{"formula": "tetragonal Ga4Al3As6Sb", "sg": "I-4m2", "xc": "DFT-PBEsol", "unit cell volume (28 atoms) [Å³]": 662.3, "volume per atom [Å³]": 23.65}
{"formula": "rhombohedral Na4YNp3Se8", "sg": "R-3m", "xc": "r2SCAN+rVV10", "unit cell volume (hexagonal axes) [Å³]": 1261, "number of atoms in the cell": 48}
{"formula": "MoCu2", "sg": "P6/mmm", "xc": "DFT-r2SCAN", "unit cell volume (3 atoms) [Å³]": 38.30, "volume per atom [Å³]": 12.77}
{"formula": "LaBiZnO4", "sg": "P21/m", "xc": "r2SCAN+rVV10", "unit cell volume (14 atoms) [Å³]": 218.1}
{"formula": "Cd2ZnS3", "sg": "P3m1", "xc": "PBE+D3", "unit cell volume (Z = 1) [Å³]": 139.3}
{"formula": "Bi2MoO6", "sg": "Pca21", "xc": "DFT-r2SCAN", "unit cell volume [Å³]": 501.8, "number of formula units Z": 4}
{"formula": "orthorhombic VCr5RhNi", "sg": "Pmm2", "xc": "PET-OMat-S (machine-learned potential)", "unit cell volume (Z = 1) [Å³]": 96.75}
{"formula": "cubic H8N2ClF", "sg": "F-43m", "xc": "DFT-r2SCAN", "unit cell volume (48 atoms) [Å³]": 369.8}
{"formula": "orthorhombic PbSn2S5", "sg": "Cmcm", "xc": "r2SCAN+rVV10", "unit cell volume (Z = 4) [Å³]": 735.7}
{"formula": "rhombohedral ErCo12B6", "sg": "R-3m", "xc": "DFT-PBE", "unit cell volume (hexagonal axes, Z = 3) [Å³]": 561.4, "volume per atom [Å³]": 9.850}
{"formula": "hexagonal ZrNi2Be3", "sg": "P6/mmm", "xc": "DFT-r2SCAN", "unit cell volume (Z = 1) [Å³]": 67.14}
{"formula": "Na2Mn3TaO8", "sg": "P63mc", "xc": "PBE+U", "unit cell volume [Å³]": 334.3, "number of atoms in the cell": 28}
{"formula": "rhombohedral AuAgCl6", "sg": "R-3", "xc": "DFT-r2SCAN", "unit cell volume (hexagonal axes) [Å³]": 583.7, "number of formula units Z": 3}
{"formula": "monoclinic Ba6Au3Br2", "sg": "C2/m", "xc": "DFT-r2SCAN", "unit cell volume (Z = 2) [Å³]": 929.7}
{"formula": "tetragonal Ge5C3", "sg": "I-42m", "xc": "GFN1-xTB (tight binding)", "unit cell volume (Z = 2) [Å³]": 242.3}
{"formula": "rhombohedral Pt6In8Si", "sg": "R-3", "xc": "r2SCAN+rVV10", "unit cell volume (hexagonal axes) [Å³]": 866.4, "number of atoms in the cell": 45}
{"formula": "tetragonal MnCu4ZnGa2", "sg": "P4/mmm", "xc": "DFT-PBEsol", "unit cell volume (Z = 1) [Å³]": 100.2}
{"formula": "monoclinic In3Se2S", "sg": "Cm", "xc": "PBE+D3(BJ)", "unit cell volume [Å³]": 679.4, "number of atoms in the cell": 24}
{"formula": "K2PdHg2Cl8", "sg": "C2/m", "xc": "rVV10", "unit cell volume [Å³]": 682.4, "number of atoms in the cell": 26}
{"formula": "TaTiW6", "sg": "P4/mmm", "xc": "DFT-r2SCAN", "unit cell volume (8 atoms) [Å³]": 128.2, "volume per atom [Å³]": 16.03}
{"formula": "orthorhombic nickel selenite", "sg": "Pnma", "xc": "DFT-HSE06", "remark": "not the ground state", "unit cell volume (20 atoms) [Å³]": 220.4}
{"formula": "rhombohedral Ti7N3", "sg": "R3m", "xc": "DFT-r2SCAN", "unit cell volume (hexagonal axes, 30 atoms) [Å³]": 386.4}
{"formula": "GeSi3", "sg": "P3m1", "xc": "DFT-r2SCAN", "unit cell volume (8 atoms) [Å³]": 165.5, "volume per atom [Å³]": 20.69}
{"formula": "tetragonal LiTlO2", "sg": "I4_1/amd", "xc": "rev-vdW-DF2", "unit cell volume (16 atoms) [Å³]": 198.5}
{"formula": "Pb5SnSe5S", "sg": "Pm", "xc": "DFT-PBEsol", "unit cell volume [Å³]": 329.9, "number of formula units Z": 1}
{"formula": "Al4P2AsSb", "sg": "P3m1", "xc": "DFT-PBEsol", "unit cell volume [Å³]": 184.3, "number of atoms in the cell": 8, "volume per atom [Å³]": 23.03}
{"formula": "hexagonal Hf2SiN", "sg": "P6_3/mmc", "xc": "TM", "unit cell volume (Z = 2) [Å³]": 116.1}
{"formula": "TlAlSe2", "sg": "I4/mcm", "xc": "HSEsol", "unit cell volume [Å³]": 405.4, "number of atoms in the cell": 16, "volume per atom [Å³]": 25.34}
{"formula": "hexagonal Mg4Cu2SnGe", "sg": "P-6m2", "xc": "DFT-PBEsol", "unit cell volume [Å³]": 147.4, "number of formula units Z": 1}
{"formula": "monoclinic Ce4B3C4", "sg": "P2/m", "xc": "r2SCAN+rVV10", "unit cell volume (Z = 1) [Å³]": 157.0}
{"formula": "cubic NbAlCo4", "sg": "F-43m", "xc": "DFT-HSE06", "unit cell volume (Z = 4) [Å³]": 281.0, "volume per atom [Å³]": 11.71}
{"formula": "hexagonal Cs3AgO", "sg": "P6_3/mmc", "xc": "DFT-PBE", "unit cell volume [Å³]": 439.4, "number of atoms in the cell": 10}